DFT results

PbS (Cmcm, no. 63), v_S by r²SCAN+rVV10 with HSE06 band edges (remark: further charges may be stable) → unpaired electron number in the q = +2 state 0.00, unpaired electron number in the q = +1 state 1, unpaired electron number in the q = 0 state 0.00
Zr3N4 (Pnma), interstitial N by r²SCAN with HSE06 band edges (remark: further charges may be stable) → unpaired electron number in the q = +3 state 0.00, unpaired electron number in the q = +2 state 1, unpaired electron number in the q = +1 state 0.00, unpaired electron number in the q = -1 state 0.00, unpaired electron number in the q = -3 state 0.00